First-principles data

- FeNi₂ [Cmmm]: r2SCAN with spin-orbit coupling, self-consistent self-consistent anisotropy constant K in r2SCAN 0.18 MJ/m³, self-consistent anisotropy energy per magnetic atom in r2SCAN 0.012 meV